{"compound": "AuAlSe2", "space_group": "P2_1/m, monoclinic", "method": "r²SCAN+rVV10", "permittivity at 633 nm (ε1)": 3.9, "permittivity at 633 nm (ε2)": 3.0}